Calculated properties

With r²SCAN, we obtain for Ag2 Al1 Bi1 S4 (space group No. 31) a unit cell volume of 382.1 Å³ and a number of atoms in the cell of 16.
Calculations on Mo1 N2 Zr1 (space group No. 123) with r²SCAN yield a unit cell volume (Z = 1) of 45.00 Å³.
Calculations on Sn2Cd3Se2Te3 (space group R-3m) with GGA-PBEsol yield a unit cell volume (hexagonal axes) of 798.0 Å³ and a number of formula units Z of 3.
With SevenNet-l3i5 (machine-learned potential), we obtain for Ge2 Pt7 Si2 (space group No. 156) a unit cell volume of 182.8 Å³, a number of atoms in the cell of 11 and a volume per atom of 16.62 Å³.